Computed values

MnCo$_7$ (Fm$\bar{3}$m, cubic) was studied in r2SCAN meta-GGA, where its density equals 8.70 g/cm³, its cohesive energy equals 4.51 eV/atom and its states at Fermi level equals 0.69 per eV per atom. Within r2SCAN meta-GGA, Al$_5$N$_2$As$_2$Sb (Cm, monoclinic) is found to have a density of 4.114 g/cm³, a mean distance to the nearest neighbour of 2.141 Å, a lattice constant a of 12.17 Å, a lattice constant b of 3.650 Å, a lattice constant c of 9.180 Å and a β of the conventional cell of 120.7 °. TmSc$_3$O$_6$ (P2$_1$/m, monoclinic) was studied in r2SCAN meta-GGA, where its density equals 5.73 g/cm³ and its energy above competing phases equals 75 meV/atom. Within r2SCAN meta-GGA, La$_5$Mg$_4$Ga$_4$ (I4/m, tetragonal) (remark: elastically unstable) is found to have a density of 5.13 g/cm³. CsVWO6 (Ima2) was studied in r2SCAN meta-GGA, where its density equals 5.80 g/cm³, its energy above competing phases equals -1 meV/atom and its cohesive energy equals 5.83 eV/atom. SrHg$_5$Bi$_4$ (P$\bar{3}$m1, trigonal) was studied in r2SCAN meta-GGA, where its density equals 10.07 g/cm³, its mean distance to the nearest neighbour equals 3.067 Å, its lattice constant a equals 4.802 Å, its lattice constant c equals 15.91 Å and its mean distance from the Hg site to its first shell of neighbours equals 3.158 Å. Experiment gives Ta5Si3 (I4/mcm) a density of 13.06 g/cm³ (X-ray). Within r2SCAN meta-GGA, α-pentatantalum trisilicide is found to have a density of 13.00 g/cm³, an energy above competing phases of -61 meV/atom, a cohesive energy of 7.39 eV/atom and a states at Fermi level of 0.33 per eV per atom. Within r2SCAN+rVV10, amorphous Si$_{0.77}$Y$_{0.23}$O$_x$N$_y$ (N/(N+O) = 0.17) (remark: a learned potential made the glass) is found to have a density of 3.19 g/cm³. Within r2SCAN+rVV10, CoB$_{12}$S$_{11}$O$_{54}$ (P1, triclinic) is found to have a density of 2.85 g/cm³, an energy above competing phases of 44 meV/atom and a cohesive energy of 5.16 eV/atom. amorphous Ag$_{20}$S$_{29}$Te$_{51}$ was studied in r2SCAN+rVV10 (remark: a learned potential made the glass), where its density equals 5.695 g/cm³, its Young's modulus equals 26.815 GPa, its mean coordination equals 3.340, its mean bond length equals 2.710 Å and its formation energy equals 0.077 eV/atom. Within r2SCAN+rVV10, PbReO$_4$F (P$\bar{1}$, triclinic) is found to have a density of 7.09 g/cm³, an energy above competing phases of 35 meV/atom and a cohesive energy of 5.24 eV/atom. Pd$_3$SnO$_5$ (Cmmm, orthorhombic) was studied in r2SCAN+rVV10, where its density equals 7.59 g/cm³, its energy above competing phases equals 146 meV/atom, its cohesive energy equals 4.36 eV/atom and its states at Fermi level equals 0.10 per eV per atom. Within r2SCAN meta-GGA, Sc$_2$Mg$_2$C (P$\bar{3}$m1, trigonal) is found to have a density of 2.48 g/cm³, an energy above competing phases of 3 meV/atom, a cohesive energy of 4.18 eV/atom and a states at Fermi level of 0.44 per eV per atom. Within r2SCAN meta-GGA, ordered Ba$_{0.5}$Sr$_{0.5}$O$_2$ (Cmmm, orthorhombic) is found to have a density of 5.204 g/cm³, a mean distance to the nearest neighbour of 1.870 Å, a mean distance from Ba to its 10 nearest neighbours of 2.700 Å and a mean distance from Sr to its 10 nearest neighbours of 2.699 Å. Bi$_3$SbTe$_6$ (R3m, rhombohedral) was studied in r2SCAN+D4, where its density equals 7.21 g/cm³ and its energy above competing phases equals 1 meV/atom. CdMg$_2$SeTe$_2$ (C222, orthorhombic) was studied in r2SCAN meta-GGA, where its density equals 4.849 g/cm³, its mean distance to the nearest neighbour equals 2.748 Å, its lattice constant a equals 4.443 Å, its lattice constant b equals 7.427 Å, its lattice constant c equals 10.28 Å and its mean distance from the Se site to its 4 nearest neighbours equals 2.670 Å.